Calculated properties

PET-OMat-S (machine-learned potential) predicts that Mo₅As₄ (space group I4/m, no. 87) has a conventional cell volume of 308.9 Å³, a number of atoms in the cell of 18 and a volume per atom of 17.16 Å³.

r2SCAN gives Pr₅O₄(TeO₃)₂Br₃ (space group C2/m, no. 12) a conventional cell volume of 776.8 Å³ and a number of formula units Z of 2.

MACE-MPA-0+D3(BJ) (machine-learned potential) predicts that Pb₂CO₂ (space group I-4m2, no. 119) has a conventional cell volume of 168.1 Å³ and a number of formula units Z of 2.

PBE+D3(BJ) predicts that MgHgI₄ (space group P2₁/m, no. 11) has a conventional cell volume (12 atoms) of 478.1 Å³ and a volume per atom of 39.84 Å³.

r2SCAN+rVV10+SOC gives MgCd₂Sn₂Se₅ (space group R3m, no. 160) a conventional cell volume (hexagonal axes) of 716.2 Å³, a number of formula units Z of 3 and a volume per atom of 23.87 Å³.

r2SCAN predicts that Ag₂SrO₂ (space group P-3m1, no. 164) has a conventional cell volume (Z = 1) of 79.56 Å³ and a volume per atom of 15.91 Å³.

PET-OMat-S (machine-learned potential) gives AgGaSeTe (space group P3m1, no. 156) a conventional cell volume (4 atoms) of 93.48 Å³.

r2SCAN+SOC predicts that NbMoRh₂Al₄ (space group P-4m2, no. 115) has a conventional cell volume of 119.7 Å³ and a number of formula units Z of 1.

MEAM (force field) predicts that D022 VPd3 (space group I4/mmm) has a conventional cell volume (8 atoms) of 116.1 Å³.

PBEsol predicts that BaSrTi₂O₆ (space group Amm2, no. 38) has a conventional cell volume of 249.0 Å³ and a number of atoms in the cell of 20.

r2SCAN predicts that AgMg₂AlSe₄ (space group I-42m, no. 121) has a conventional cell volume of 407.2 Å³ and a number of atoms in the cell of 16.

MACE-MPA-0 (machine-learned potential) gives PdNi₃Ge₄ (space group Pm, no. 6) a conventional cell volume of 115.4 Å³ and a number of formula units Z of 1.

vdW-DF-C09 predicts that CdZn₂Se₃ (space group Imm2, no. 44) has a conventional cell volume (12 atoms) of 296.8 Å³ and a volume per atom of 24.73 Å³.

r2SCAN+D3(BJ) predicts that BiSF (space group P3m1, no. 156) has a conventional cell volume of 60.46 Å³, a number of atoms in the cell of 3 and a volume per atom of 20.15 Å³.

PBEsol gives MgGe2 (space group R-3m) a conventional cell volume (hexagonal axes, Z = 3) of 185.9 Å³.

rVV10 gives HfMoS₄ (space group R3m, no. 160) a conventional cell volume (hexagonal axes) of 365.3 Å³, a number of atoms in the cell of 18 and a volume per atom of 20.30 Å³.

r2SCAN predicts that LaAcF₆ (space group P-6m2, no. 187) has a conventional cell volume of 115.7 Å³, a number of formula units Z of 1 and a volume per atom of 14.46 Å³.

SOGGA predicts that Ni₃Pd₃AgBi (space group Amm2, no. 38) has a conventional cell volume (Z = 2) of 226.9 Å³.

PBE0 gives CsCuZrS₃ (space group Cmcm, no. 63) a conventional cell volume (24 atoms) of 579.6 Å³.

PET-OMat-S (machine-learned potential) gives Pd₂GeSi (space group P2₁, no. 4) a conventional cell volume of 124.1 Å³ and a number of atoms in the cell of 8.

PBEsol+D3 predicts that MgB2I8 (space group P-3m1) has a conventional cell volume (Z = 1) of 410.1 Å³.

PET-OMAD-S (machine-learned potential) predicts that Hg₃ZnSTe₃ (space group R3m, no. 160) has a conventional cell volume (hexagonal axes) of 728.2 Å³ and a number of formula units Z of 3.

rVV10 predicts that C5H5F3GaN (space group P21/c) has a conventional cell volume of 630.8 Å³ and a number of formula units Z of 4.

PBEsol gives Ti₆GeSi (space group P-6m2, no. 187) a conventional cell volume (8 atoms) of 122.4 Å³.